First-principles data

According to r2SCAN, Cu6 Mn3 Ni6 Sc1 [R3, no. 146] has a cell volume (hexagonal axes) of 595.1 Å³ and a number of formula units Z of 3. According to r2SCAN, Pt7Zn [Fm-3m] has a volume of the unit cell (Z = 4) of 484.8 Å³. According to HSE06, Cl2 H1 La1 [P6₃/mmc, no. 194] has a volume of the unit cell of 204.8 Å³ and a number of formula units Z of 2. At the SCAN level, 2H-gallium arsenide shows a volume of the conventional unit cell (4 atoms) of 90.94 Å³. At the PET-OMat-S+D3(BJ) (machine-learned potential) level, TiS₃ (titanium trisulfide) [P2₁/m, no. 11] shows a volume of the conventional unit cell of 140.9 Å³ and a number of atoms in the cell of 8. According to r²SCAN+rVV10, PbO (lead(II) oxide) [Cmcm, no. 63] has a unit cell volume of 152.9 Å³ and a number of atoms in the cell of 8. At the r²SCAN+U level, CrCl2 [Pnnm] shows a cell volume V (Z = 2) of 140.8 Å³ and a volume per atom of 23.47 Å³. According to r2SCAN, Ag1 Ga1 Sc2 [P4/mmm, no. 123] has a unit cell volume (4 atoms) of 77.65 Å³ and a volume per atom of 19.41 Å³.